formula  symmetry  functional  result
triclinic CsCuHg2Cl8  P-1, #2  r2SCAN+rVV10  n(Cs 5p) per atom summed over filled states 6.0; centre of gravity of the occupied Cs 5p states with respect to the top of the valence band -6.29 eV; n(Cu 3d) per atom summed over filled states 9.2; centre of gravity of the occupied Cu 3d states with respect to the top of the valence band -2.93 eV; n(Hg 5d) per atom summed over filled states 9.9; centre of gravity of the occupied Hg 5d states with respect to the top of the valence band -5.72 eV
monoclinic K4Ti2(PO4)F9  P2_1/c, #14  DFT-r2SCAN  n(O 2p) per atom summed over filled states 5.0; centre of gravity of the occupied O 2p states with respect to the top of the valence band -2.29 eV; n(F 2p) per atom summed over filled states 5.6; centre of gravity of the occupied F 2p states with respect to the top of the valence band -2.86 eV
Ti4Ga2CN  P-3m1  DFT-r2SCAN  n(Ti 3d) per atom summed over filled states 2.8; centre of gravity of the occupied Ti 3d states with respect to the Fermi energy -2.48 eV; n(Ga 4s) per atom summed over filled states 1.2; centre of gravity of the occupied Ga 4s states with respect to the Fermi energy -6.13 eV; n(Ga 4p) per atom summed over filled states 2.3; centre of gravity of the occupied Ga 4p states with respect to the Fermi energy -2.75 eV
monoclinic Mn3O4F2  C2/m, #12  r2SCAN+U  n(Mn 3d) per atom summed over filled states 4.8; centre of gravity of the occupied Mn 3d states with respect to the top of the valence band -3.66 eV; n(O 2p) per atom summed over filled states 5.0; centre of gravity of the occupied O 2p states with respect to the top of the valence band -2.97 eV; n(F 2p) per atom summed over filled states 5.7; centre of gravity of the occupied F 2p states with respect to the top of the valence band -4.89 eV
Rb2Ag2HgCl6  R-3m  r2SCAN+rVV10  n(Rb 4p) per atom summed over filled states 6.0; centre of gravity of the occupied Rb 4p states with respect to the top of the valence band -9.91 eV; n(Ag 4d) per atom summed over filled states 9.8; centre of gravity of the occupied Ag 4d states with respect to the top of the valence band -2.33 eV; n(Hg 5d) per atom summed over filled states 10; centre of gravity of the occupied Hg 5d states with respect to the top of the valence band -5.65 eV
K2Ag2SnTe4  Fmm2  r2SCAN+rVV10  n(K 3p) per atom summed over filled states 6.0; centre of gravity of the occupied K 3p states with respect to the top of the valence band -14.35 eV; n(Ag 4d) per atom summed over filled states 9.9; centre of gravity of the occupied Ag 4d states with respect to the top of the valence band -4.05 eV; n(Sn 5s) per atom summed over filled states 1.4; centre of gravity of the occupied Sn 5s states with respect to the top of the valence band -8.10 eV
Hf6NiSb2  P-62m  DFT-r2SCAN  n(Hf 5d) per atom summed over filled states 3.2; centre of gravity of the occupied Hf 5d states with respect to the Fermi energy -1.98 eV; n(Ni 3d) per atom summed over filled states 8.7; centre of gravity of the occupied Ni 3d states with respect to the Fermi energy -2.72 eV; n(Sb 5s) per atom summed over filled states 1.4; centre of gravity of the occupied Sb 5s states with respect to the Fermi energy -10.61 eV
orthorhombic MoNi6Rh  Fmmm, #69  DFT-r2SCAN  n(Mo 4d) per atom summed over filled states 5.3; centre of gravity of the occupied Mo 4d states with respect to the Fermi energy -3.54 eV; n(Ni 3d) per atom summed over filled states 8.8; centre of gravity of the occupied Ni 3d states with respect to the Fermi energy -1.97 eV; n(Rh 4d) per atom summed over filled states 8.3; centre of gravity of the occupied Rh 4d states with respect to the Fermi energy -3.38 eV
tetragonal Tb5Au2Sb  I4/mcm, #140  DFT-r2SCAN  n(Tb 5d) per atom summed over filled states 2.2; centre of gravity of the occupied Tb 5d states with respect to the Fermi energy -1.91 eV; n(Au 5d) per atom summed over filled states 9.5; centre of gravity of the occupied Au 5d states with respect to the Fermi energy -5.21 eV; n(Sb 5s) per atom summed over filled states 1.5; centre of gravity of the occupied Sb 5s states with respect to the Fermi energy -9.78 eV
Ag3Te  Pm-3m  DFT-r2SCAN  n(Ag 4d) per atom summed over filled states 9.9; centre of gravity of the occupied Ag 4d states with respect to the Fermi energy -4.87 eV; n(Te 5s) per atom summed over filled states 1.9; centre of gravity of the occupied Te 5s states with respect to the Fermi energy -12.02 eV; n(Te 5p) per atom summed over filled states 4.7; centre of gravity of the occupied Te 5p states with respect to the Fermi energy -3.91 eV
orthorhombic Zr5Ga2Sn2  Cmce, #64  DFT-r2SCAN  n(Sn 5s) per atom summed over filled states 1.4; centre of gravity of the occupied Sn 5s states with respect to the Fermi energy -7.61 eV; n(Sn 5p) per atom summed over filled states 3.0; centre of gravity of the occupied Sn 5p states with respect to the Fermi energy -2.34 eV
monoclinic Ca2Pt2GaGe3  Cm, #8  DFT-r2SCAN  n(Pt 5d) per atom summed over filled states 9.0; centre of gravity of the occupied Pt 5d states with respect to the Fermi energy -3.95 eV; n(Ga 4s) per atom summed over filled states 1.3; centre of gravity of the occupied Ga 4s states with respect to the Fermi energy -6.51 eV; n(Ga 4p) per atom summed over filled states 2.4; centre of gravity of the occupied Ga 4p states with respect to the Fermi energy -3.40 eV
monoclinic CoNi3Ge4  Pm, #6  DFT-r2SCAN  n(Ge 4p) per atom summed over filled states 2.8; centre of gravity of the occupied Ge 4p states with respect to the Fermi energy -4.05 eV
trigonal KTaTeO6  P-31c, #163  DFT-r2SCAN  n(Te 5p) per atom summed over filled states 1.2; centre of gravity of the occupied Te 5p states with respect to the top of the valence band -4.90 eV; n(O 2p) per atom summed over filled states 4.9; centre of gravity of the occupied O 2p states with respect to the top of the valence band -1.86 eV
orthorhombic Ba2SrWN4  Pmn2_1, #31  DFT-r2SCAN  n(Ba 5p) per atom summed over filled states 5.9; centre of gravity of the occupied Ba 5p states with respect to the top of the valence band -12.19 eV; n(W 5d) per atom summed over filled states 3.8; centre of gravity of the occupied W 5d states with respect to the top of the valence band -3.30 eV; n(N 2p) per atom summed over filled states 4.4; centre of gravity of the occupied N 2p states with respect to the top of the valence band -1.98 eV
trigonal In2GeF6  P-3m1, #164  DFT-r2SCAN  n(Ge 4p) per atom summed over filled states 0.7; centre of gravity of the occupied Ge 4p states with respect to the top of the valence band -5.93 eV; n(F 2p) per atom summed over filled states 5.6; centre of gravity of the occupied F 2p states with respect to the top of the valence band -3.92 eV
monoclinic potassium hexachlorotantalate(V) (KTaCl6)  C2/c, #15  r2SCAN+rVV10  n(K 3p) per atom summed over filled states 6.0; centre of gravity of the occupied K 3p states with respect to the top of the valence band -11.63 eV; n(Ta 5d) per atom summed over filled states 3.2; n(Cl 3p) per atom summed over filled states 5.4; centre of gravity of the occupied Cl 3p states with respect to the top of the valence band -1.58 eV
trigonal PdRhIrO6  P-31c, #163  DFT-r2SCAN  n(Pd 4d) per atom summed over filled states 8.1; centre of gravity of the occupied Pd 4d states with respect to the Fermi energy -3.67 eV; n(Rh 4d) per atom summed over filled states 7.0; centre of gravity of the occupied Rh 4d states with respect to the Fermi energy -3.54 eV; n(Ir 5d) per atom summed over filled states 6.4; centre of gravity of the occupied Ir 5d states with respect to the Fermi energy -4.49 eV
ErWO4Br  P-1  DFT-r2SCAN  n(Er 5d) per atom summed over filled states 1.2; centre of gravity of the occupied Er 5d states with respect to the top of the valence band -3.95 eV; n(W 5d) per atom summed over filled states 3.1; centre of gravity of the occupied W 5d states with respect to the top of the valence band -5.29 eV; n(O 2p) per atom summed over filled states 4.8; centre of gravity of the occupied O 2p states with respect to the top of the valence band -3.79 eV
hexagonal Y3IrAu2Zn3  P-62m, #189  DFT-r2SCAN  n(Y 4d) per atom summed over filled states 2.3; centre of gravity of the occupied Y 4d states with respect to the Fermi energy -2.60 eV; n(Ir 5d) per atom summed over filled states 8.4; centre of gravity of the occupied Ir 5d states with respect to the Fermi energy -2.49 eV; n(Au 5d) per atom summed over filled states 9.6; centre of gravity of the occupied Au 5d states with respect to the Fermi energy -5.35 eV
monoclinic Nb2VTe4  C2/m, #12  DFT-r2SCAN  n(Nb 4d) per atom summed over filled states 4.3; centre of gravity of the occupied Nb 4d states with respect to the Fermi energy -2.34 eV; n(V 3d) per atom summed over filled states 3.9; centre of gravity of the occupied V 3d states with respect to the Fermi energy -1.63 eV; n(Te 5s) per atom summed over filled states 1.7; centre of gravity of the occupied Te 5s states with respect to the Fermi energy -11.76 eV
monoclinic C11H9AgCl4N2O2  P2_1, #4  r2SCAN+rVV10  n(Ag 4d) per atom summed over filled states 9.8; centre of gravity of the occupied Ag 4d states with respect to the top of the valence band -2.46 eV; n(C 2p) per atom summed over filled states 2.6; centre of gravity of the occupied C 2p states with respect to the top of the valence band -6.21 eV; n(O 2p) per atom summed over filled states 4.7; centre of gravity of the occupied O 2p states with respect to the top of the valence band -3.49 eV
monoclinic BaAu2In3  C2/m, #12  DFT-r2SCAN  n(In 5p) per atom summed over filled states 2.3; centre of gravity of the occupied In 5p states with respect to the Fermi energy -3.03 eV
orthorhombic Sc4SbS2  Cmcm, #63  DFT-r2SCAN  n(Sc 3d) per atom summed over filled states 2.0; centre of gravity of the occupied Sc 3d states with respect to the Fermi energy -2.42 eV; n(Sb 5s) per atom summed over filled states 1.6; centre of gravity of the occupied Sb 5s states with respect to the Fermi energy -10.10 eV; n(Sb 5p) per atom summed over filled states 4.0; centre of gravity of the occupied Sb 5p states with respect to the Fermi energy -3.24 eV
thiospinel CuIr2S4  Fd-3m, #227  DFT-r2SCAN  n(Cu 3d) per atom summed over filled states 9.7; centre of gravity of the occupied Cu 3d states with respect to the Fermi energy -2.24 eV; n(Ir 5d) per atom summed over filled states 7.5; centre of gravity of the occupied Ir 5d states with respect to the Fermi energy -2.94 eV; n(S 3p) per atom summed over filled states 4.5; centre of gravity of the occupied S 3p states with respect to the Fermi energy -4.34 eV
Rb2PtF6  P-3m1  DFT-r2SCAN  n(Rb 4p) per atom summed over filled states 6.0; centre of gravity of the occupied Rb 4p states with respect to the top of the valence band -8.16 eV; n(Pt 5d) per atom summed over filled states 7.4; centre of gravity of the occupied Pt 5d states with respect to the top of the valence band -3.10 eV; n(F 2p) per atom summed over filled states 5.6; centre of gravity of the occupied F 2p states with respect to the top of the valence band -3.22 eV
orthorhombic BaIn2O4  Pnma, #62  DFT-r2SCAN  n(O 2p) per atom summed over filled states 5.1; centre of gravity of the occupied O 2p states with respect to the top of the valence band -1.50 eV
orthorhombic La2PtSn  Amm2, #38  DFT-r2SCAN  n(La 5d) per atom summed over filled states 2.0; centre of gravity of the occupied La 5d states with respect to the Fermi energy -1.97 eV; n(La 4f) per atom summed over filled states 0.2; centre of gravity of the occupied La 4f states with respect to the Fermi energy -1.54 eV; n(Pt 5d) per atom summed over filled states 9.0; centre of gravity of the occupied Pt 5d states with respect to the Fermi energy -3.06 eV
AgHfTeO6  C2/c  DFT-r2SCAN  n(Te 5p) per atom summed over filled states 1.2; centre of gravity of the occupied Te 5p states with respect to the top of the valence band -5.76 eV; n(O 2p) per atom summed over filled states 5.0; centre of gravity of the occupied O 2p states with respect to the top of the valence band -2.84 eV
monoclinic Rb3Y2PuO6  C2/m, #12  r2SCAN+U  n(Rb 4p) per atom summed over filled states 5.9; centre of gravity of the occupied Rb 4p states with respect to the top of the valence band -12.55 eV; n(Y 4d) per atom summed over filled states 1.2; centre of gravity of the occupied Y 4d states with respect to the top of the valence band -4.08 eV; n(Pu 6d) per atom summed over filled states 1.2; centre of gravity of the occupied Pu 6d states with respect to the top of the valence band -4.17 eV
Ti4ZnSbN2  P-6m2  DFT-r2SCAN  n(Sb 5p) per atom summed over filled states 3.4; centre of gravity of the occupied Sb 5p states with respect to the Fermi energy -4.38 eV; n(N 2p) per atom summed over filled states 4.1; centre of gravity of the occupied N 2p states with respect to the Fermi energy -5.59 eV
Ag2Zn  C2/m  DFT-r2SCAN  n(Ag 4d) per atom summed over filled states 9.9; centre of gravity of the occupied Ag 4d states with respect to the Fermi energy -5.02 eV; n(Zn 3d) per atom summed over filled states 10; centre of gravity of the occupied Zn 3d states with respect to the Fermi energy -7.80 eV